DFT results

Crystal & Functional & Result \\
\hline
Fm-3m Al(100) on Cmcm NaAlF4(010) & r2SCAN+rVV10 & d$_{min}$ (film–substrate) 3.23 angstrom; interfacial dipole 0.256 eV \\
Ni$_3$Se$_2$(10$\bar{1}$1) (R32) grown on Gd$_2$O$_3$(110) (Ia$\bar{3}$) & r2SCAN+rVV10 & d$_{min}$ (film–substrate) 1.86 angstrom; interfacial dipole 1.42 eV \\
Cu$_3$Ge(001) (Pmmn) grown on Fe$_2$O$_3$(0001) (R$\bar{3}$c) & r2SCAN+rVV10 & d$_{min}$ (film–substrate) 2.08 angstrom; interfacial dipole 1.15 eV \\
PbTiO$_3$(100) (Pm$\bar{3}$m) grown on AlSb(100) (F$\bar{4}$3m) & r2SCAN+rVV10 & d$_{min}$ (film–substrate) 1.83 angstrom \\
SrRuO$_3$(100) (Pnma) grown on SiGe(110) (F$\bar{4}$3m) & r2SCAN+rVV10 & d$_{min}$ (film–substrate) 1.65 angstrom; interfacial dipole -0.06 eV \\
HfIr$_3$(100) (Pm$\bar{3}$m) grown on Cu$_2$CdSnS$_4$(001) (I$\bar{4}$2m) & r2SCAN+rVV10 & d$_{min}$ (film–substrate) 2.38 angstrom; interfacial dipole -0.03 eV \\
Cu2ZnGeS4(001) [I-42m] covered by LaNi2(100) [Fd-3m] & r2SCAN+rVV10 & d$_{min}$ (film–substrate) 2.39 angstrom \\
Pm-3m ThTe(100) on I41/amd TiO2(112) & r2SCAN+rVV10 & d$_{min}$ (film–substrate) 2.22 angstrom; interfacial dipole -1.33 eV \\